Simulation summary

When the (111) face of BaPdGe in P2₁3 is calculated with PET-MAD, on structures that it relaxed and DFT didn't (remark: on the first side of (111), next to Ba and Pd), the co-adsorption energy of neighbouring H₂ fragments from a machine-learning interatomic potential at its own optimised geometries is -1.20 eV.